Ba<sub>2</sub>In<sub>2</sub>Sb<sub>3</sub> (C2/m) | r2SCAN | heat of formation: -0.81 eV per atom
W<sub>0.111</sub>Mo<sub>0.889</sub>Se<sub>2</sub> (P6<sub>3</sub>/mmc), substitutionally disordered alloy | r2SCAN+rVV10 | heat of formation: -0.74 eV per atom
PbGeS<sub>2</sub> (P4/mmm) | GAM | heat of formation: -0.19 eV per atom
Cu4O3 (I41/amd) | revPBE | heat of formation: -0.41 eV per atom
rhombohedral zinc orthogermanate | PBE | heat of formation: -1.55 eV per atom
Mg<sub>2</sub>ZnAl<sub>2</sub> (P2/m) | PET-OMAD-S (machine-learned potential) (remark: doubtful) | heat of formation: 0.02 eV per atom
Ca<sub>6</sub>ZnIn (I4/mmm) | r2SCAN | heat of formation: -0.21 eV per atom
ThCu3Al2 (Cmmm) | r2SCAN | heat of formation: -0.42 eV per atom
MgSn<sub>2</sub>B<sub>2</sub>O<sub>8</sub> (P-1) | r2SCAN+rVV10 | heat of formation: -2.17 eV per atom
Li<sub>3</sub>YBi<sub>2</sub> (P-3m1) | SevenNet-0 (machine-learned potential) | heat of formation: -0.68 eV per atom
ordered HgSe<sub>0.75</sub>Te<sub>0.25</sub> (Pmm2) | WC (remark: doubtful: it includes the strain energy of another functional's geometry) | heat of formation: -0.20 eV per atom
CdNi<sub>2</sub>Si<sub>2</sub> (I4/mmm) | HSE06 (remark: doubtful: it includes the strain energy of another functional's geometry) | heat of formation: -0.16 eV per atom
In5As3S3 (Pmm2) | r2SCAN | heat of formation: -0.52 eV per atom
Li4PbMnO6 (C2) | r2SCAN+U | heat of formation: -1.90 eV per atom
trigonal Rb₃Ag₂CeCl₉ (No. 164) | r2SCAN+rVV10 | heat of formation: -1.88 eV per atom
Mn<sub>6</sub>CoAl (P4/mmm) | PBEsol (remark: doubtful) | heat of formation: -0.05 eV per atom